DFT results

Within r2SCAN+rVV10, monoclinic GeNbTe6 (Pm) is found to have a total spin moment per formula unit of 0.00 μB. Within r²SCAN, hexagonal La3GaCrS7 (P6_3) is found to have a magnetic moment per formula unit of 0.00 μB. Within GGA-PBEsol, monoclinic MnAu2Ag6 (C2/m) (remark: another spin order may be lower) is found to have a total magnetic moment of 4.18 μB per formula unit. Within r²SCAN, tetragonal NdAu2Si2 (I4/mmm) (remark: not the ground state) is found to have a total spin moment of 3.22 μB/formula unit. monoclinic Mn2Ni3Si3 (P2_1/m) was studied in r²SCAN, where its total magnetic moment equals 6.10 μB per formula unit. η-Hf3N2 (R-3m) was studied in r²SCAN, where its net magnetic moment equals 0.00 μB/formula unit. orthorhombic ScTiSi2 (Amm2) was studied in r²SCAN, where its total spin moment per formula unit equals 0.00 μB. Within GGA-PBEsol, Ta2Si (I4/mcm) is found to have a total magnetic moment of 0.00 μB per formula unit. Within r2SCAN+rVV10, triclinic Ba10LaMoSn4P12 (P1) is found to have a net magnetic moment of 0.00 μB/formula unit. Within r²SCAN, monoclinic Ba3SrSc2Ta2O12 (P2_1/m) is found to have a magnetic moment of 0.00 μB/formula unit. Within rev-vdW-DF2, monoclinic HfSe3 (P2_1/m) is found to have a magnetic moment of 0.00 μB per formula unit. Within r2SCAN+rVV10, tetragonal CuCd2GaSe4 (I-42m) is found to have a total spin moment of 0.00 μB per formula unit. TcCl6 (P-31m) was studied in r2SCAN+rVV10+SOC (remark: another spin order may be lower), where its magnetic moment equals 1.00 μB per formula unit. VCoRh2 (P4/mmm) was studied in r²SCAN, where its total spin moment per formula unit equals 1.59 μB. orthorhombic FeCoNi2B2 (Fmm2) was studied in GGA-PBE, where its magnetic moment equals 3.26 μB/formula unit. Within r²SCAN, tetragonal MgCdZnO3 (P4/nmm) is found to have a magnetic moment of 0.00 μB per formula unit. rhombohedral GdTh2Fe9 (R3m) was studied in GGA-PBEsol (remark: another spin order may be lower), where its net magnetic moment equals 23.55 μB per formula unit. Within r2SCAN+rVV10, trigonal CoGa2Se4 (P-3m1) is found to have a magnetic moment of 1.00 μB/formula unit. MgVCo4Ga2 (P4/mmm) was studied in MS0 (remark: doubtful; another spin order may be lower), where its magnetic moment equals 1.78 μB/formula unit. orthorhombic BaSbAs (Cmcm) was studied in r2SCAN+rVV10, where its total magnetic moment equals 0.00 μB/formula unit. Co3NiSi4 (R3) was studied in r²SCAN, where its magnetic moment equals 0.00 μB/formula unit. hexagonal CsRb2P (P6_3mc) was studied in r2SCAN+rVV10, where its total spin moment equals 0.00 μB/formula unit. Li3V2CrO6 (C2/m) was studied in r²SCAN, where its net moment m per formula unit equals 0.00 Bohr magnetons. Within r2SCAN+rVV10, rhombohedral Pt4CuSb3 (R-3m) is found to have a net magnetic moment of 0.00 μB per formula unit.